DFT results

Within DFT-r2SCAN, the (221) surface of HoIn3 (Pm-3m) is found to have a surface energy per unit area of 0.87 J m⁻².

Within DFT-r2SCAN, the (101) face of Li2Se3Sn (Cc) is found to have a surface energy per unit area of 0.44 J m⁻².

Within DFT-r2SCAN, the (110) face of CoCuNiTi (P4mm) (8.4 Å thick) (remark: doubtful: it includes the strain energy of another functional's geometry) is found to have a surface energy per unit area of 2.02 J m⁻².

Within DFT-r2SCAN, the (110) face of AgY3 (Pnma) is found to have a surface energy per unit area of 1.11 J m⁻².

Within DFT-r2SCAN, the (10-10) surface of Sc2TiCO2 (P63/mmc) is found to have a surface energy per unit area of 1.52 J m⁻².

Within r2SCAN+rVV10, the (001) face of Sb (antimony) (Pm-3m) is found to have a surface energy per unit area of 0.50 J m⁻².

Within DFT-r2SCAN, the (130) face of MnNiSn (Cmcm) is found to have a surface energy per unit area of 1.22 J m⁻².

Within DFT-r2SCAN, the (111) face of Cu3GaLa2 (Fmmm) (outermost layer 2 Cu, subsurface 2 La) is found to have a surface energy per unit area of 0.96 J m⁻².